DFT results

Q: What does AMSET without the carriers' screening of phonons (r²SCAN's bands fitted to HSE06's, with spin-orbit coupling) give for AlAuTe2 (Ibam) (temperature: 900, bands: hse06, carriers: electrons, doping: 19)?
A: The Seebeck coefficient calculated with AMSET at 900 K and an electron concentration of 10¹⁹ cm⁻³ is -275 μV K⁻¹, the n-type PF_max at 900 K calculated with AMSET is 14.9 μW/(cm K²), the AMSET-calculated best-axis power factor (PF) at 900 K, maximized over electron concentration is 18.7 μW/(cm K²), the thermoelectric power factor (PF) anisotropy ratio, best/worst axis, with electron doping optimised for the best axis (AMSET, T = 900 K) is 2.1 and the peak n-type ZT at 900 K with an assumed lattice thermal conductivity is 0.87.